DFT results

At the r²SCAN level, YPd4Si in Cmmm shows a spectral extent of optical hyperbolicity of 0.00 eV and an average imaginary part of the interband relative permittivity (800–2500 nm) of 45. According to r2SCAN+rVV10, NiCoTe4 in C2/m has a spectral extent of optical hyperbolicity of 0.00 eV and an average imaginary part of the interband relative permittivity (800–2500 nm) of 30. At the r²SCAN level, La8Co2Ru intermetallic in C2/m, #12 shows a spectral extent of optical hyperbolicity of 0.00 eV and an average imaginary part of the interband relative permittivity (800–2500 nm) of 47. At the r²SCAN level, La2Pd3PtAl4 intermetallic in P-4m2, #115 shows a spectral extent of optical hyperbolicity of 0.00 eV and an average imaginary part of the interband relative permittivity (800–2500 nm) of 38. According to r²SCAN, Ag3InSn2 intermetallic in Cmcm, #63 has a spectral extent of optical hyperbolicity of 0.00 eV and an average imaginary part of the interband relative permittivity (800–2500 nm) of 49. According to r²SCAN, SrNi2Sn2 intermetallic in P4/nmm, #129 has a spectral extent of optical hyperbolicity of 0.00 eV and an average imaginary part of the interband relative permittivity (800–2500 nm) of 37. At the r²SCAN level, Mg5ZnIn4 in P4/mmm shows a spectral extent of optical hyperbolicity of 0.00 eV and an average imaginary part of the interband relative permittivity (800–2500 nm) of 27. At the r²SCAN level, La3MgZn4 in R-3m shows a spectral extent of optical hyperbolicity of 0.00 eV and an average imaginary part of the interband relative permittivity (800–2500 nm) of 41. At the r²SCAN level, Ta3NbW intermetallic in C2/m, #12 shows a spectral extent of optical hyperbolicity of 0.00 eV and an average imaginary part of the interband relative permittivity (800–2500 nm) of 23. At the r²SCAN level, CaZn5Ga7 intermetallic in Imm2, #44 shows a spectral extent of optical hyperbolicity of 0.00 eV and an average imaginary part of the interband relative permittivity (800–2500 nm) of 107. At the r²SCAN level, calcium palladium aluminum silicide (Ca2Pd3Al4Si) in P-4m2, #115 shows a spectral extent of optical hyperbolicity of 0.00 eV and an average imaginary part of the interband relative permittivity (800–2500 nm) of 40. At the r²SCAN level, TaNb6Pt intermetallic in Amm2, #38 shows a spectral extent of optical hyperbolicity of 0.00 eV and an average imaginary part of the interband relative permittivity (800–2500 nm) of 81. According to r²SCAN, NiPd2Pt2 in I4/mmm has a spectral extent of optical hyperbolicity of 0.00 eV and an average imaginary part of the interband relative permittivity (800–2500 nm) of 55. At the r²SCAN level, ScInO in R-3m shows a spectral extent of optical hyperbolicity of 0.64 eV and an average imaginary part of the interband relative permittivity (800–2500 nm) of 22. At the r²SCAN level, Sc6Rh5Ga in Immm shows a spectral extent of optical hyperbolicity of 0.00 eV and an average imaginary part of the interband relative permittivity (800–2500 nm) of 45. According to r²SCAN, Ca2Pd5Ga4 intermetallic in Fmmm, #69 has a spectral extent of optical hyperbolicity of 0.00 eV and an average imaginary part of the interband relative permittivity (800–2500 nm) of 42. According to r²SCAN, Ca2YCu9 intermetallic in P6_3/mmc, #194 has a spectral extent of optical hyperbolicity of 0.00 eV and an average imaginary part of the interband relative permittivity (800–2500 nm) of 44. According to r²SCAN, Pd2AuSn2 intermetallic in P3m1, #156 has a spectral extent of optical hyperbolicity of 0.00 eV and an average imaginary part of the interband relative permittivity (800–2500 nm) of 32. At the r²SCAN level, Ba3Pd3Zn intermetallic in Cmcm, #63 shows a spectral extent of optical hyperbolicity of 0.00 eV and an average imaginary part of the interband relative permittivity (800–2500 nm) of 29. According to r²SCAN, barium copper indium germanide (Ba2Cu4InGe3) in P-4m2, #115 has a spectral extent of optical hyperbolicity of 0.00 eV and an average imaginary part of the interband relative permittivity (800–2500 nm) of 27. According to r²SCAN, Co2HfSiB in I4mm, #107 has a spectral extent of optical hyperbolicity of 0.00 eV and an average imaginary part of the interband relative permittivity (800–2500 nm) of 31. According to r²SCAN, La3Mg2Au3Al intermetallic in Amm2, #38 has a spectral extent of optical hyperbolicity of 0.00 eV and an average imaginary part of the interband relative permittivity (800–2500 nm) of 38. According to r²SCAN, BaMg2Ag3 in Cmcm has a spectral extent of optical hyperbolicity of 0.00 eV and an average imaginary part of the interband relative permittivity (800–2500 nm) of 47. At the r²SCAN level, scandium magnesium hafnium nitride (Sc2MgHfN) in P4/mmm, #123 shows a spectral extent of optical hyperbolicity of 0.00 eV and an average imaginary part of the interband relative permittivity (800–2500 nm) of 19.